DFT results

Formula; Space group; Method; Conventional cell volume (Z = 2) [Å³]; Volume per atom [Å³]
MgZn4Al2; C2/m; PET-OMAD-S (machine-learned potential); 223.8; 15.99